Computed values

Q: What does AMSET without the carriers' screening of phonons (r2SCAN's bands fitted to HSE06's, with spin-orbit coupling) give for Mg2CdZn2Se5 (Imm2, #44)?
A: The mobility of electrons at 900 K by AMSET is 53 cm²/(V s), the peak power factor with electrons at 900 K by AMSET is 4.2 μW/(cm K²), the Seebeck coefficient with 10¹⁹ electrons per cm³ at 900 K by AMSET is -221 μV/K, the peak figure of merit with electrons at 900 K for an assumed lattice is 0.30, the mobility of electrons at 900 K by AMSET along the second-best axis is 51 cm²/(V s) and the rate at which polar phonons scatter electrons in the pure crystal at 900 K is 166.5 per ps.

Task: estimate the AMSET without the carriers' screening of phonons (r2SCAN's bands fitted to HSE06's, with spin-orbit coupling) result for Cd4ZnSe5 (I-4) (temperature: 900, bands: hse06, carriers: electrons, doping: 19).
Answer: mobility of electrons at 900 K by AMSET 95 cm²/(V s), mobility of electrons at 900 K by AMSET along the second-best axis 95 cm²/(V s), share of polar phonons in the pure crystal's scattering of electrons at 900 K 96 %, rate at which polar phonons scatter electrons in the pure crystal at 900 K 126.0 per ps, mobility with 10¹⁹ electrons per cm³ at 900 K by AMSET 79 cm²/(V s) and conductivity with 10¹⁹ electrons per cm³ at 900 K by AMSET 127 S/cm